DFT results

r2SCAN meta-GGA predicts that HfNPdTi2 (P4/mmm, tetragonal) has a real part of the dielectric function at 633 nm of 2.3 and a dielectric loss factor ε″ at 633 nm wavelength of 18. r²SCAN with HSE06 band edges predicts that Sr on Ag's site in AgBi2InS5 (Cmc21) (in the growth that favours it most) has a formation energy with the Fermi level at midgap of 1.17 eV. PBEsol+DMFT at 600 K gives CoO2 (Pa-3, cubic) (double counting: following, kelvin: 600) a magnetic-ion contribution to the states at the poorer edge of the DMFT gap (0 if there is no gap or a wide band sets it) of 85 %. MS1 gives IrSiTa (Pnma, orthorhombic) a formation energy of -0.75 eV per atom. r2SCAN meta-GGA gives AuCo2Zr2 (P4/mbm, tetragonal) a free-carrier plasma frequency of 3.06 eV, a root-mean-square Fermi velocity of 3.07 ×10⁵ m/s, a ρλ of 17.1 ×10⁻¹⁶ Ω m², a minimum unscreened plasma frequency of 2.92 eV, a Drude plasma energy (maximum over directions) of 3.32 eV and a figure of merit ρλ along the optimal transport axis of 15.2 ×10⁻¹⁶ Ω m². r2SCAN meta-GGA predicts that MgZnGeO4 (P4122) (at 600 K) has a 50% thermal conductivity accumulation frequency of 74 cm^-1 and a 90% thermal conductivity accumulation frequency of 140 cm^-1. r²SCAN with HSE06 band edges predicts that Eu on Sr's site in BaSr2MgSi2O8 (P-3m1) (remark: Its formation energy is below zero at every Fermi level, so either the crystal takes up this defect in bulk, or a competing phase that would limit it isn't listed) has a full width at half maximum of the emission band at room temperature for electron capture at charge +1 of 0.65 eV. r2SCAN meta-GGA gives MgN6Sc3Zr2 (C2/m, monoclinic) a shear modulus of 165 GPa and an elastic modulus (E) of 395 GPa. r2SCAN meta-GGA predicts that FeRuS2 (P-4m2) has a T_N of 916 K, a magnetic transition temperature (MFA) of 1510 K, an asymptotic Curie temperature of -1190 K, a magnon bandwidth W of 492 meV, a largest spin-wave velocity of 160 km/s and a lowest magnon velocity of 59 km/s. r2SCAN meta-GGA gives P2Pd15 (R-3, rhombohedral) a phonon energy ħω below which 50% of the resistivity ρ(77 K) arises of 9.2 meV. r2SCAN meta-GGA predicts that Ga4ScZn (Immm, orthorhombic) has a volume-normalised absorption cross-section of a small spherical particle in water over 400–700 nm of 8.1 μm²/μm³ and a volume-normalised absorption cross-section of a small spherical particle in water over 700–1350 nm of 2.8 μm²/μm³. r²SCAN+D4 predicts that Au2TeS (Cm) has a compression modulus of 28 GPa. HSE06 hybrid DFT predicts that NaSrCd2F8 (Pmmm) has a calculated E_g (one spin channel) of 6.79 eV. r²SCAN+rVV10 gives RhSiSr (P4/nmm, tetragonal) an interband ε_2 at 0.5 eV of 17, an interband ε_2 at 0.75 eV of 18, an interband ε_2 at 1 eV of 27, an interband ε_2 at 1.25 eV of 16, an interband ε_2 at 1.5 eV of 17 and an interband ε_2 at 2 eV of 9.0. r²SCAN+rVV10 gives C6H8O4Zn (P-1, triclinic) a single-crystal elastic constant C45 of 1.7 GPa, a single-crystal elastic constant C46 of -5.3 GPa and a single-crystal elastic constant C56 of 2.6 GPa. r²SCAN+D3(BJ) gives CdLiPSe4 (I-4, tetragonal) a calculated direct band gap of 2.450 eV.